DFT results

At the r2SCAN+rVV10 level, VCu$_3$S$_3$ (Cmm2) shows a conventional cell volume of 2464 Å³ and a number of atoms in the cell of 140.
According to DFT (r2SCAN), CoTa$_7$ (I4/mmm) has a volume of the unit cell of 274.2 Å³ and a number of atoms in the cell of 16.
According to SevenNet-0 (machine-learned potential), MgScMoO4 (Imma) (remark: doubtful: it relaxed to a cell whose proportions differ from the given one's by over 8%) has a unit cell volume (Z = 4) of 348.0 Å³ and a volume per atom of 12.43 Å³.
According to HISS, MgLaAlPb2 (P3m1) has a cell volume V (Z = 1) of 144.9 Å³.
According to DFT (r2SCAN), Na2NpTaN4 (P2/m) has a volume of the unit cell of 105.8 Å³ and a number of formula units Z of 1.
According to r2SCAN+rVV10, AgI (P-421m) has a unit-cell volume of 232.4 Å³ and a number of formula units Z of 4.
According to DFT (r2SCAN), La$_5$Si$_4$ (P6/mmm) has a cell volume of 488.7 Å³, a number of atoms in the cell of 18 and a volume per atom of 27.15 Å³.
At the DFT (r2SCAN) level, Pt$_2$Y$_2$O$_7$ (Fd$\bar{3}$m) shows a cell volume of 1057 Å³ and a number of atoms in the cell of 88.
According to DFT (r2SCAN), Fe$_2$TlSe$_2$ (Cmcm) has a unit cell volume (Z = 4) of 436.2 Å³.
According to DFT-PBEsol, LaCaAsS (R3m) has a volume of the conventional unit cell (hexagonal axes, Z = 3) of 310.4 Å³ and a volume per atom of 25.86 Å³.
At the DFT (r2SCAN) level, InAg$_5$ (P$\bar{6}$2m) shows a volume of the unit cell of 107.6 Å³, a number of formula units Z of 1 and a volume per atom of 17.94 Å³.
According to DFT (LDA), ordered In$_{0.25}$Ga$_{0.75}$P$_{0.75}$As$_{0.25}$ (P3m1) has a unit-cell volume (8 atoms) of 172.7 Å³.
At the DFT-PBEsol level, ordered SnSe$_{0.6}$Te$_{0.4}$ (C2/m) shows a conventional cell volume of 563.0 Å³ and a number of atoms in the cell of 20.
According to DFT (r2SCAN), LaAu2Zn (Pnma) has a volume of the conventional unit cell of 340.5 Å³ and a number of atoms in the cell of 16.
According to DFT (r2SCAN), CuBaGe$_2$O$_6$ (Ama2) has a unit cell volume (Z = 4) of 642.0 Å³.
According to r2SCAN+U+rVV10, MnCs$_2$Cl$_5$ (I4mm) has a volume of the unit cell of 521.8 Å³ and a number of formula units Z of 2.